First-principles data

We ran r²SCAN with HSE06 band edges on a scandium interstitial (Scᵢ) in YScO₃ (Ibca) and found that its unpaired electrons (charge +3) is 0.00, its unpaired electrons (charge +2) is 1, its unpaired electrons (charge 0) is 1, its unpaired electrons (charge -1) is 2 and its unpaired electrons (charge -3) is 2. We ran r²SCAN with HSE06 band edges on Y vacancy in YWB4 (Pbam) (remark: further charges may be stable) and found that its unpaired electrons (charge -2) is 1. When a molybdenum interstitial (Moᵢ) in ordered W₀.₅Mo₀.₅Se₂ (P6̄m2) is calculated with r²SCAN+rVV10 with HSE06 band edges (remark: further charges may be stable), the unpaired electrons (charge +3) is 3, the unpaired electrons (charge +1) is 1 and the unpaired electrons (charge 0) is 0.00. When a tellurium vacancy defect (Vac(Te)) in ordered MgTe₀.₅Se₀.₅ (Cm) (2a (0.67, 0, 0.53)) is calculated with r²SCAN+rVV10 with HSE06 band edges (remark: further charges may be stable), the unpaired electrons (charge +2) is 0.00, the unpaired electrons (charge 0) is 0.00 and the unpaired electrons (charge -1) is 1. We ran r²SCAN with HSE06 band edges on interstitial hydrogen (Hᵢ) in wolframite-type InNbO₄ (remark: further charges may be stable) and found that its unpaired electrons (charge +1) is 0.00 and its unpaired electrons (charge 0) is 1. We ran r²SCAN+rVV10 with HSE06 band edges on aluminum replacing tin (Al(Sn)) in 4H-SnS₂ (P6₃mc) and found that its unpaired electrons (charge +1) is 0.00, its unpaired electrons (charge 0) is 1 and its unpaired electrons (charge -1) is 0.00. When nitrogen replacing selenium (N(Se)) in AgCd₂InSe₄ (I4̄2m) is calculated with r²SCAN+rVV10 with HSE06 band edges (remark: further charges may be stable), the unpaired electrons (charge 0) is 1 and the unpaired electrons (charge -1) is 0.00. When Mg on Sc's site in ScI3 (R-3) is calculated with r²SCAN+rVV10 with HSE06 band edges (remark: further charges may be stable), the unpaired electrons (charge 0) is 1 and the unpaired electrons (charge -1) is 0.00. We ran r²SCAN with HSE06 band edges on a zinc vacancy defect (Vac(Zn)) in ilmenite-type ZnTiO₃ (remark: further charges may be stable) and found that its unpaired electrons (charge +3) is 1, its unpaired electrons (charge +2) is 2 and its unpaired electrons (charge -2) is 0.00. We ran r²SCAN with HSE06 band edges on sulfur replacing oxygen (S(O)) in ScO₂ (C2/m) (Wyck. 4i, x/a = 0.4, y/b = 0, z/c = 0.55) and found that its unpaired electrons (charge +3) is 1, its unpaired electrons (charge +2) is 0.00 and its unpaired electrons (charge 0) is 0.00. We ran r²SCAN with HSE06 band edges on lithium replacing zinc (Li(Zn)) in SrZn₂(AsO₄)₂ (P2₁/c) (Wyckoff 4e, x = 0.43, y = 0.07, z = 0.72) (remark: further charges may be stable) and found that its unpaired electrons (charge +1) is 0.00, its unpaired electrons (charge 0) is 1 and its unpaired electrons (charge -1) is 0.00. When nitrogen replacing oxygen (N(O)) in Cd₃O₂S (Cc) (4a (0.41, 0.26, 0.64)) is calculated with r²SCAN with HSE06 band edges (remark: further charges may be stable), the unpaired electrons (charge 0) is 1. When beryllium replacing boron (Be(B)) in Ca₂B₆O₁₁ (P2₁/c) (Wyckoff 4e, x = 0.01, y = 0.25, z = 0.99) is calculated with r²SCAN with HSE06 band edges (remark: further charges may be stable), the unpaired electrons (charge 0) is 1 and the unpaired electrons (charge -1) is 0.00. When lithium replacing cadmium (Li(Cd)) in ordered Mg₀.₂₅Cd₀.₇₅Te (P4̄3m) is calculated with r²SCAN+rVV10 with HSE06 band edges (remark: further charges may be stable), the unpaired electrons (charge 0) is 1 and the unpaired electrons (charge -1) is 0.00. We ran r²SCAN with HSE06 band edges on a zinc antisite on the arsenic site (Zn(As)) in LaZn₃As₃ (Pnma) (crystallographic site 4c, frac. coords. [0.14, 0.25, 0.57]) and found that its unpaired electrons (charge +1) is 0.00 and its unpaired electrons (charge 0) is 1. When carbon replacing oxygen (C(O)) in delafossite CuInO₂ (R3̄m) is calculated with r²SCAN with HSE06 band edges, the unpaired electrons (charge 0) is 2 and the unpaired electrons (charge -1) is 1. When a tellurium vacancy defect (Vac(Te)) in chalcopyrite LiAlTe₂ is calculated with r²SCAN+rVV10 with HSE06 band edges, the unpaired electrons (charge +2) is 0.00, the unpaired electrons (charge 0) is 0.00, the unpaired electrons (charge -1) is 1 and the unpaired electrons (charge -2) is 0.00. When interstitial argon (Arᵢ) in monoclinic HfO₂ is calculated with r²SCAN with HSE06 band edges, the unpaired electrons (charge +2) is 0.00, the unpaired electrons (charge 0) is 0.00 and the unpaired electrons (charge -1) is 1. We ran r²SCAN with HSE06 band edges on tungsten replacing niobium (W(Nb)) in Pb₂NbO₂(SeO₃)₂Cl (P2₁) (remark: further charges may be stable) and found that its unpaired electrons (charge +1) is 0.00 and its unpaired electrons (charge 0) is 1. When nitrogen replacing oxygen (N(O)) in Ca₂HfO₄ (Pbam) (on the 4g position, fractional coordinates 0.23, 0.04, 0) is calculated with r²SCAN with HSE06 band edges, the unpaired electrons (charge +3) is 0.00, the unpaired electrons (charge +2) is 1, the unpaired electrons (charge +1) is 2, the unpaired electrons (charge 0) is 1 and the unpaired electrons (charge -1) is 0.00. When Mo on V's site in InVO4 (Cmcm) is calculated with r²SCAN with HSE06 band edges (remark: further charges may be stable), the unpaired electrons (charge +1) is 0.00 and the unpaired electrons (charge 0) is 1. When N on O's site in AlVO4 (I-4) is calculated with r²SCAN with HSE06 band edges, the unpaired electrons (charge +1) is 2, the unpaired electrons (charge 0) is 1 and the unpaired electrons (charge -1) is 0.00. We ran r²SCAN with HSE06 band edges on a sulfur antisite on the cadmium site (S(Cd)) in Cd₄OS₃ (Pmn2₁) (2a (0, 0.82, 0.45)) and found that its unpaired electrons (charge +2) is 0.00, its unpaired electrons (charge +1) is 1 and its unpaired electrons (charge 0) is 0.00. We ran r²SCAN with HSE06 band edges on Ag on Zn's site in ZnInGaO4 (R3m) and found that its unpaired electrons (charge +1) is 0.00, its unpaired electrons (charge 0) is 1 and its unpaired electrons (charge -1) is 0.00. We ran r²SCAN with HSE06 band edges on Hf vacancy in Hf3SnO8 (P2) (site 1a at 0 0 0) and found that its unpaired electrons (charge +3) is 1, its unpaired electrons (charge +1) is 1, its unpaired electrons (charge -3) is 1 and its unpaired electrons (charge -4) is 0.00. We ran r²SCAN with HSE06 band edges on nitrogen replacing oxygen (N(O)) in bridgmanite (MgSiO₃) (Pnma) (Wyckoff 8d, x = 0.2, y = 0.55, z = 0.7) and found that its unpaired electrons (charge +1) is 2, its unpaired electrons (charge 0) is 1 and its unpaired electrons (charge -1) is 0.00. We ran r²SCAN with HSE06 band edges on an arsenic antisite on the gallium site (As(Ga)) in ordered GaAs₀.₇₅P₀.₂₅ (P4̄3m) (remark: further charges may be stable) and found that its unpaired electrons (charge +2) is 0.00, its unpaired electrons (charge +1) is 1 and its unpaired electrons (charge 0) is 0.00. When Se on Mo's site in Mo2Se3S (P3m1) (site 1b at 1/3 2/3 0.49) is calculated with r²SCAN+rVV10 with HSE06 band edges, the unpaired electrons (charge 0) is 0.00 and the unpaired electrons (charge -1) is 1. We ran r²SCAN with HSE06 band edges on a germanium vacancy defect (Vac(Ge)) in ordered Sn₀.₂₅Ge₀.₇₅O₂ (Immm) (site multiplicity 2, Wyckoff letter b, coordinates 0, 0.5, 0.5) (remark: further charges may be stable) and found that its unpaired electrons (charge +2) is 0.00, its unpaired electrons (charge +1) is 1, its unpaired electrons (charge 0) is 0.00, its unpaired electrons (charge -2) is 2, its unpaired electrons (charge -3) is 1 and its unpaired electrons (charge -4) is 0.00. When N on O's site in BaGeSi3O9 (P-6c2) (site 6k at 0.41 0.26 0.25) is calculated with r²SCAN with HSE06 band edges, the unpaired electrons (charge +2) is 1, the unpaired electrons (charge +1) is 0.00, the unpaired electrons (charge 0) is 1 and the unpaired electrons (charge -1) is 0.00. When silicon replacing vanadium (Si(V)) in pucherite (BiVO₄) is calculated with r²SCAN with HSE06 band edges, the unpaired electrons (charge +2) is 1, the unpaired electrons (charge +1) is 0.00 and the unpaired electrons (charge -1) is 0.00. We ran r²SCAN+rVV10 with HSE06 band edges on strontium replacing rubidium (Sr(Rb)) in RbTi₂Br₉ (P2/c) (remark: further charges may be stable) and found that its unpaired electrons (charge +1) is 0.00 and its unpaired electrons (charge 0) is 1.